Within r²SCAN, Ni5Ga3Si2 (Cmcm) is found to have an absorption of a small sphere in water (400 to 700 nm) of 18 μm²/μm³ and an absorption of a small sphere in water (700 to 1350 nm) of 6.6 μm²/μm³.
Ag2SnSbTe4 (P2/m) was studied in r2SCAN+rVV10, where its elastic constant (C11) equals 87.7 GPa, its elastic constant (C12) equals 38.6 GPa, its elastic constant (C13) equals 48.1 GPa, its elastic constant (C22) equals 92.7 GPa, its elastic constant (C23) equals 45.2 GPa and its elastic constant (C33) equals 83.7 GPa.
tetragonal ADA (ammonium dihydrogen arsenate) was studied in r²SCAN (remark: has imaginary modes; without LO-TO splitting), where its highest zone-center phonon frequency equals 3438 cm-1.
Within r2SCAN+rVV10, NaRuPb2O6 (R3) is found to have a net magnetic moment of 0.14 μB/atom.
Conduction electrons in Zr2Pt2AlSb (I-42d) was studied in r2SCAN + spin-orbit coupling (remark: The undoped crystal's own electrons and holes change the coefficient by 10 μV/K or more up to 10¹⁸ per cm³ at 900 K, and the second set's often at heavier doping and lower temperature too. Those values hang on the gap, and on giving electrons and holes the same relaxation time. HSE06 gives these bands a gap of 1.33 eV), where its highest power factor over relaxation time (300 K) equals 13 ×10¹⁰ W/(m K² s), its highest power factor over relaxation time (600 K) equals 31 ×10¹⁰ W/(m K² s) and its highest power factor over relaxation time (900 K) equals 53 ×10¹⁰ W/(m K² s).
amorphous aluminum titanium oxide (Ti/(Al+Ti) = 0.39) was studied in r2SCAN+rVV10 (remark: a learned potential made the glass), where its density equals 3.57 g/cm³.
monoclinic yttrium orthosilicate (10-1) with a cubic indium antimonide (100) overlayer was studied in r2SCAN+rVV10, where its work of separation equals 0.62 J/m², its shortest distance across equals 2.24 Å and its interface dipole equals 0.27 eV.
Within WC, cobalt monosilicide (P21/c) is found to have a calculated band gap of 0.00 eV.